Calculated properties

With MACE-MPA-0 (machine-learned potential), we obtain for Co₆Ga₂Al in C2/m a unit cell volume (18 atoms) of 213.2 Å³. Calculations on Cs₃Zr₇BCl₂₀ in R3̄c with r²SCAN+rVV10 yield a volume of the conventional unit cell (hexagonal axes, 186 atoms) of 4816 Å³ and a volume per atom of 25.89 Å³. Calculations on ZrCuIn in P63/mmc with PBEsol yield a volume of the conventional unit cell (Z = 2) of 107.3 Å³. Calculations on LuScO3 in R3c with PBE yield a unit-cell volume (hexagonal axes) of 384.3 Å³ and a number of atoms in the cell of 30. Calculations on ZrSe2 in P42/nmc with PBE+D3(BJ) yield a unit-cell volume (6 atoms) of 140.5 Å³ and a volume per atom of 23.41 Å³. Calculations on RaS·2H₂O in P4mm with r²SCAN+rVV10 yield a cell volume of 104.6 Å³ and a number of formula units Z of 1. Calculations on RuSi₂ in Fm3̄m with RPBE yield a volume of the conventional unit cell (12 atoms) of 186.6 Å³. Calculations on Hf₃Ni₂Si₄ in C2/m with r2SCAN yield a unit-cell volume of 268.0 Å³ and a number of formula units Z of 2. Calculations on Ti₃Al₅ in P4/mmm with SevenNet-l3i5 (machine-learned potential) yield a volume of the conventional unit cell (Z = 1) of 126.0 Å³. Calculations on Sn₃Ge₄C in P3m1 with GFN1-xTB (tight binding) yield a unit cell volume of 187.0 Å³ and a number of formula units Z of 1. With r2SCAN, we obtain for Li₂AgPO₄ in I4̄2m a unit cell volume of 172.8 Å³ and a number of atoms in the cell of 16. With r²SCAN+rVV10, we obtain for InVO₂(SeO₃)₂ in Pm a unit cell volume (24 atoms) of 326.4 Å³. Calculations on In5SnSbAs2Te in P1 with PBEsol yield a unit cell volume (10 atoms) of 323.9 Å³. With PBEsol, we obtain for ScHf₂Zr₂ in C2/m a volume of the unit cell of 219.9 Å³ and a number of formula units Z of 2. Calculations on ordered Cd₀.₂₅Zn₀.₇₅Se₀.₇₅Te₀.₂₅ in Cm with Stillinger-Weber (force field) yield a conventional cell volume (16 atoms) of 405.6 Å³. Calculations on ScZrN in P3m1 with r2SCAN yield a cell volume V (72 atoms) of 1107 Å³. With PBEsol, we obtain for Ni4Cu14Be16TlBi in P4mm a cell volume V (36 atoms) of 382.7 Å³. Calculations on Co₂Ni₂Ru in R3̄m with PET-OMat-S (machine-learned potential) (remark: not the ground state) yield a unit cell volume (hexagonal axes, 15 atoms) of 174.2 Å³. Calculations on Ba₅Ga in P6̄2m with r2SCAN yield a volume of the conventional unit cell of 299.2 Å³ and a number of formula units Z of 1. With PET-OMat-S (machine-learned potential), we obtain for cubic BaTiO₃ a volume of the unit cell (Z = 1) of 65.62 Å³. With PBEsol, we obtain for Y6PtZn5 in Cmmm a unit cell volume of 516.3 Å³ and a number of formula units Z of 2. With r²SCAN+U, we obtain for MnHfO2F2 in I41md a unit-cell volume (24 atoms) of 311.5 Å³. Calculations on hexagonal CdTe with BLYP yield a unit cell volume (Z = 2) of 151.1 Å³. With HSE06, we obtain for ZrNiGe half-Heusler a cell volume (Z = 4) of 199.4 Å³. With SCAN+rVV10, we obtain for Sn₂SeTe in Pmc2₁ a unit-cell volume of 239.5 Å³, a number of formula units Z of 2 and a volume per atom of 29.94 Å³. Calculations on CoPtPd₂ in I4̄m2 with HSE06 yield a volume of the conventional unit cell (8 atoms) of 117.7 Å³ and a volume per atom of 14.71 Å³. Calculations on ZnO with PBE yield a unit-cell volume (Z = 2) of 49.34 Å³. Calculations on ScYTa₂O₈ in P2 with PBEsol yield a volume of the conventional unit cell of 144.4 Å³ and a number of formula units Z of 1. Calculations on LiReN2 in P63/mmc with r2SCAN yield a cell volume V (8 atoms) of 73.20 Å³ and a volume per atom of 9.150 Å³. Calculations on BaSr₂Hf₃O₉ in P4/mmm with SevenNet-l3i5 (machine-learned potential) yield a volume of the conventional unit cell (Z = 1) of 216.2 Å³. With PBEsol, we obtain for CoAg₄Cu₃ in Pm a conventional cell volume of 112.0 Å³, a number of atoms in the cell of 8 and a volume per atom of 14.00 Å³. With PET-OMat-S (machine-learned potential), we obtain for V₂Mo₂O₇ in C2/m (remark: doubtful: it relaxed to a cell whose proportions differ from the given one's by over 8%) a cell volume V (22 atoms) of 301.7 Å³.